Computed values

crystal, symmetry, theory, result
SnIn2ZnP4, I-4, r2SCAN, unit cell volume 386.1 Å³; number of atoms in the cell 16; volume per atom 24.13 Å³
chlorogermane (GeH3Cl), Cmc2_1, r²SCAN+rVV10, volume of the conventional unit cell 311.2 Å³; number of formula units Z 4
Ga3Al3P5As, Pmm2, GFN1-xTB (tight binding), volume of the conventional unit cell 264.3 Å³; number of atoms in the cell 12
NbSnS4, P3m1, r²SCAN+D3(BJ), volume of the conventional unit cell (Z = 1) 127.7 Å³
Bi3GaZr2, P-4m2, r2SCAN, unit cell volume 147.0 Å³; number of formula units Z 1
Al2ZnW, Fmmm, HSE12s, unit cell volume 234.1 Å³; number of formula units Z 4
SnNb4HfC4, R3m, PBEsol, volume of the conventional unit cell (hexagonal axes) 390.9 Å³; number of atoms in the cell 30
Rh5Sc2SiB2, P4/mbm, r2SCAN, cell volume 257.4 Å³; number of formula units Z 2; volume per atom 12.87 Å³
FeLa2O2S2, C2/m, PBEsol, volume of the unit cell (Z = 2) 249.2 Å³
AgCuAl2, R3m, PET-OMat-S (machine-learned potential), "unit-cell volume (hexagonal axes, 12 atoms) 186.0 Å³"
Mo4AlTa3Nb8, Pm-3m, BEEF-vdW, volume of the conventional unit cell 279.2 Å³; number of atoms in the cell 16; volume per atom 17.45 Å³
LaKO2, P6_3/mmc, r²SCAN+rVV10, volume of the unit cell 147.2 Å³; number of atoms in the cell 8
Sn2AgNa3O6, C2/m, HSE06, cell volume V (Z = 2) 301.0 Å³
HfTa2SiC4, P3m1, LAK, unit cell volume (Z = 1) 110.9 Å³
Ga5NP3As, R3m, PBEsol, "unit-cell volume (hexagonal axes, 30 atoms) 564.2 Å³"
HfSe2, Pa-3, rev-vdW-DF2, conventional cell volume 286.5 Å³; number of formula units Z 4